Simulation summary

γ-TaON, nitrogen vacancy (VN), 4i Wyckoff site with reduced coordinates (0.05, 0, 0.86) by DD-RSH-CAM → transition level above valence band (+3/+1) 2.86 eV, transition level below conduction band (+3/+1) 1.01 eV
AgCu2TaSe4 (P-42m), tantalum-on-copper antisite (TaCu) by DFT-HSE06 → transition level above valence band (+1/0) 0.90 eV, transition level below conduction band (+1/0) 1.41 eV, transition level above valence band (0/-1) 2.18 eV, transition level below conduction band (0/-1) 0.13 eV